Simulation summary

Compound  Space group  Method  Remark  min(E$_{non}$-FM) − E$_{FM}$ [meV per magnetic atom]
tetragonal Cr1 Ge1 O4  I4$_1$md  r²SCAN+U  -  29.6
tetragonal F6 Mn1 Tl2  P4/nmm  r²SCAN+U  -  -28
tetragonal Mn1 Pt1 Ti1  P4/nmm  r²SCAN  -  -309
orthorhombic Ga2 Mn5 O12 Pt1  Immm  r²SCAN  the magnetic order is undecided  -2
orthorhombic Li2 Mn1 O2  I2$_1$2$_1$2$_1$  r²SCAN  -  -277
orthorhombic B2 Co2 Gd1 Rh1  Cmmm  r²SCAN  -  -25
monoclinic F6 Fe1 Mn1 Zn1  C2/m  PBE  -  -31
hexagonal Mn3 Rh1 Sc2  P6$_3$/mmc  r²SCAN  -  -164
tetragonal Cu2 Fe1 Ga1 Te4  P$\bar{4}$m2  r²SCAN+rVV10  -  -321
orthorhombic F1 O5 Rh1 V2  Pmn2$_1$  r²SCAN  the magnetic order is undecided  3
tetragonal Ga4 Lu1 V2  I4/mmm  r²SCAN  -  -126
cubic Cr1 O6 Sr2 V1  Fm$\bar{3}$m  r²SCAN+U  -  -56.1
monoclinic Cu1 Fe2 Na1 S4  Pc  r²SCAN  -  -492
orthorhombic K1 Mn3 O6  Cmcm  r²SCAN  -  -39.3
monoclinic Cd1 F7 Ni2  C2/c  r²SCAN+U  -  -12
trigonal Be2 Cr1 H1 O4  P$\bar{3}$m1  r²SCAN+rVV10  -  -136.9
tetragonal Bi1 Ce2 Ga1 In4  I4/mmm  r²SCAN  -  -1
orthorhombic Ag1 F2  Cmce  r²SCAN  -  -67.4
LiCoO2  Pna21  r²SCAN+U  -  -147
orthorhombic B2 Mn2 Ni1 O6  P2$_1$2$_1$2  r²SCAN+U  -  -12
orthorhombic Cl5 Mo1 Tl3  Aem2  r²SCAN+U+rVV10  -  -165
CrSeCl  Pmma  r²SCAN+rVV10  -  -95
tetragonal Fe1 K1 O2  I$\bar{4}$2d  r²SCAN+U  -  -305
hexagonal Cs1 F6 K1 V2  P6$_3$/mmc  r²SCAN+U  -  -72.1
Dy2CoCrO6  P21/c  r²SCAN  4f moments left out  -37
triclinic Fe1 Li1 Ni1 O8 V2  P1  r²SCAN+U  -  -7
monoclinic Ag1 Fe2 K1 Te4  P2  r²SCAN+rVV10  -  -279
tetragonal Br2 F2 K1 V1  P4/mmm  r²SCAN+U+rVV10  -  -30.7
triclinic Cr2 Cu1 Mn1 O6  P1  r²SCAN  -  11
tetragonal O4 Ru1 Sb1  I4$_1$md  r²SCAN  -  -13
cubic Cl3 Fe1  Im$\bar{3}$  r²SCAN+U+rVV10  -  -158